DFT results

| formula | theory | result |
|---|---|---|
| film of P4/ncc Sr3SiO5(110) on R3m MoS2(0001) | r2SCAN+rVV10 | work of separation per unit area 0.39 J/m²; closest atomic contact across the interface 2.83 angstrom; interfacial dipole energy -0.85 eV |
| film of Fm-3m BaO(100) on P42/nmc Zn3P2(001) | r2SCAN+rVV10 | work of separation per unit area 1.10 J/m²; closest atomic contact across the interface 1.93 angstrom; interfacial dipole energy -2.05 eV |
| F-43m BP(110) on I4/mmm Ba2PbO4(110), fit 2 | r2SCAN+rVV10 | work of separation per unit area 1.84 J/m²; closest atomic contact across the interface 1.32 angstrom; interfacial dipole energy 0.486 eV |
| film of Pm-3n W(110) on Pm-3m Ti3AlN(110) | r2SCAN+rVV10 | work of separation per unit area 5.38 J/m²; closest atomic contact across the interface 2.56 angstrom; interfacial contact potential 1.27 eV |